First-principles data

ZrTaC2 (space group P4/nmm) by r2SCAN => volume of the unit cell 96.08 Å³, number of formula units Z 2
TaTe$_{4}$I (space group No. 2) by r2SCAN+D4 => unit cell volume 399.4 Å³, number of atoms in the cell 12, volume per atom 33.28 Å³
AmFeO$_{3}$ (space group No. 62) by r2SCAN+U => conventional cell volume 236.4 Å³, number of atoms in the cell 20
Pt$_{2}$W$_{3}$Mo$_{3}$ (space group No. 155) by SevenNet-l3i5 (machine-learned potential) => unit cell volume (hexagonal axes) 382.7 Å³, number of formula units Z 3
Zn2SiSe4 (space group I-42m) by HSEsol => volume of the conventional unit cell (14 atoms) 327.2 Å³, volume per atom 23.37 Å³
olivine-type ZnLi$_{2}$I$_{4}$ by r2SCAN+rVV10 => unit-cell volume (Z = 4) 868.3 Å³
PtSc$_{6}$Te$_{2}$ (space group No. 189) by r2SCAN+SOC => volume of the conventional unit cell 199.7 Å³, number of formula units Z 1
TiTl$_{2}$Cl$_{2}$Br$_{4}$ (space group No. 12) by HSE06 => volume of the unit cell 559.5 Å³, number of formula units Z 2
Zn$_{4}$HgSTe$_{4}$ (space group No. 82) by r2SCAN => volume of the unit cell 552.8 Å³, number of formula units Z 2
Ti$_{2}$GeO$_{6}$ (space group No. 21) by PBE => cell volume (Z = 2) 346.2 Å³
CuCa$_{2}$O$_{3}$ (space group No. 71) by LDA => cell volume V 140.8 Å³, number of atoms in the cell 12
Cd4HgS4Se (space group R3m) by PBEsol => conventional cell volume (hexagonal axes) 764.5 Å³, number of formula units Z 3, volume per atom 25.48 Å³
Sn3Ge3N8 (space group R3) by PET-OMat-S (machine-learned potential) => conventional cell volume (hexagonal axes) 570.2 Å³, number of formula units Z 3
In$_{4}$CdSb$_{4}$S (space group No. 160) by PBEsol => unit cell volume (hexagonal axes) 982.9 Å³, number of atoms in the cell 30
TaLiO$_{3}$ (space group No. 127) by MACE-MPA-0 (machine-learned potential) => unit cell volume (Z = 2) 116.6 Å³
Ga$_{3}$AlCu$_{4}$Y$_{2}$ (space group No. 38) by PBEsol => cell volume V 333.3 Å³, number of formula units Z 2, volume per atom 16.67 Å³